The Al_Hf defect in ordered Hf0.5Zr0.5O2 [Pc, no. 7] (ordered arrangement of the alloy atoms) was studied in HSE (remark: shallow levels aren't counted), where its lowest charge at which the defect is stable equals -1 e.
Within r²SCAN, orthorhombic erbium tin germanide ErSnGe [Cmcm, no. 63] is found to have a bare Drude plasma energy of 5.46 eV, a minimum principal-axis bare plasma energy ħω_p,min of 3.70 eV, an energy of the lowest plasmon mode of 15.06 eV, a plasmonic figure of merit −ε′/ε″ at 633 nm of 0.12, a solar absorptance αs (opaque) of 39 % and a T_vis of a 10 nm film of 28 %.
Within r²SCAN, tetragonal intermetallic SrPtZn [P4/nmm, no. 129] is found to have an imaginary part of the dielectric constant due to interband transitions at 3 eV of 12 and an imaginary part of the dielectric constant due to interband transitions at 5 eV of 3.8.
rhombohedral MnBO3 [R-3c, no. 167] was studied in GGA-PBEsol, where its calculated band gap equals 0.0 eV.
monoclinic Mn2(TeO3)Br2 [P21/m, no. 11] was studied in HSE, where its calculated band gap equals 3.8 eV.
tetragonal intermetallic Co2Ni3 [I4/mmm, no. 139] was studied in PET-OMat-S (machine-learned potential), where its bulk elastic modulus equals 194 GPa.
Within HSE, beta′-arsenic telluride is found to have a 300 K thermoelectric power (TEP) without doping of -508 μV/K, a 600 K thermoelectric power (TEP) without doping of -233 μV/K and a 900 K thermoelectric power (TEP) without doping of -119 μV/K.
The V_O defect in rhombohedral SrTiO3 (strontium titanate) [R-3c, no. 167] (in the growth regime where the defect forms most readily) was studied in r2SCAN with HSE06 band edges (remark: further charges may be stable; By its imaginary polar vibration the perfect crystal would distort at 0 K, and these numbers are for the undistorted form), where its defect formation enthalpy with the Fermi energy at midgap equals -3.05 eV.
Within r2SCAN with spin–orbit coupling, holes in antiperovskite Li3OBr [Pm-3m] is found to have a (S²σ/τ)_max at T = 300 K of 31 ×10¹⁰ W/(m K² s), a (S²σ/τ)_max at T = 600 K of 75 ×10¹⁰ W/(m K² s) and a (S²σ/τ)_max at T = 900 K of 100 ×10¹⁰ W/(m K² s).
Within r2SCAN+rVV10, monoclinic BiSnBS4 (001) [P21, no. 4] (Bi termination above S) is found to have a surface formation energy of 0.2 J/m^2.
Within r²SCAN, double perovskite Ba2LuSbO6 (100) (O termination above 2 Ba, from the bulk band edges) is found to have an E_vac − E_CBM of -0.1 eV.
Within HSE, rhombohedral intermetallic RhPt3 (11-20) [R-3m, no. 166] (6.9 Å thick film) (remark: doubtful: it includes the strain energy of another functional's geometry) is found to have a surface formation energy of 2.0 J/m^2.
orthorhombic intermetallic Ca3RhSn [Fmmm, no. 69] was studied in r²SCAN, where its D(EF) equals 0.33 per eV per atom.
Within r2SCAN+rVV10 with HSE06 band edges, the Sn_i defect in monoclinic platinum tin sulfide Pt2SnS6 [C2/m, no. 12] (in the growth regime where the defect forms most readily) (remark: further charges may be stable) is found to have an E_form at the VBM (q = +4) of 0.21 eV, an E_form at the VBM (q = +3) of -0.04 eV and an E_form at the VBM (q = +2) of -0.12 eV.
Within MPB, on r2SCAN with the gap of HSE06, stannite Cu2ZnSiTe4 [I-42m, no. 121] (remark: the shortest wavelength that was tried) is found to have a short-wavelength limit of anomalous group-velocity dispersion in a waveguide of 1347 nm.
Within r²SCAN, orthorhombic AuGeTe [Pca21, no. 29] is found to have an average volume per atom of 24 Å³ per atom.